Sn3GeTe4 (R3m); HSE06; energy of mixing from GeTe and SnTe in the R3m structure: 11.46 meV/atom